orthorhombic B4CaRu (Cmmm, no. 65) / r2SCAN / L* value: 71 / redness (a*): 3 / CIELAB yellow-blue coordinate b*: 0.00 / colour coordinate C* (CIELAB): 3